Calculated properties

Task: estimate the r²SCANh result for Sr₁₅InGe₁₆O₄₈ (Fmm2, No. 42).
Answer: calculated energy band gap 0.00 eV

Q: What does r²SCAN+D3(BJ)-ATM give for cesium rubidium thallium chloride (Cs₂RbTlCl₄) (I4/mmm, No. 139) (under uniaxial strain of +2% in the [001] direction)?
A: The calculated energy band gap is 4.39 eV.

Q: What does r²SCAN give for cobalt beryllium boride (CoBeB) (P2₁/m, No. 11)?
A: The calculated energy band gap is 0.00 eV.

Q: What does r²SCAN give for Fr₃KTe₂O₈ (P-3m1, No. 164)?
A: The calculated energy band gap is 3.53 eV.